DFT results

compound & symmetry & method & states at the Fermi level [per eV per atom] \\
\hline
YMn6Co6 & Immm & r²SCAN & 0.68 \\
hexagonal MnFe$_{3}$ & #194 & r²SCAN & 0.71 \\
tetragonal HfTaCu$_{2}$Si$_{4}$ & #99 & r²SCAN & 0.15 \\
tetragonal Ca$_{5}$Ga & #123 & r²SCAN & 0.84 \\
Hf2AuB2 & Cmmm & r²SCAN & 0.37 \\
Pd4AlSb & Pnma & r²SCAN & 0.20 \\
A-site-ordered perovskite AgCu$_{3}$V$_{4}$O$_{12}$ & - & r²SCAN & 0.25 \\
rhombohedral NaRa$_{3}$PdO$_{6}$ & #167 & r²SCAN & 0.54 \\
NbAlB4 & P6/mmm & r²SCAN & 0.12 \\
Ta2Nb5Pt & I4/mmm & r²SCAN & 0.69 \\
Sc2NiPtGa4 & Amm2 & r²SCAN & 0.36 \\
ZrPd2Pt5 & Fmmm & r²SCAN & 0.84 \\
cubic Ca$_{4}$Rh$_{7}$Bi$_{6}$ & #229 & r²SCAN & 0.36 \\
cubic Sc$_{5}$Zn$_{24}$ & #217 & r²SCAN & 0.30 \\
monoclinic Fe$_{2}$Co$_{3}$Ir$_{2}$ & #12 & r²SCAN & 0.80 \\
eta-Ti$_{3}$NiAl$_{2}$O & - & r²SCAN & 0.52 \\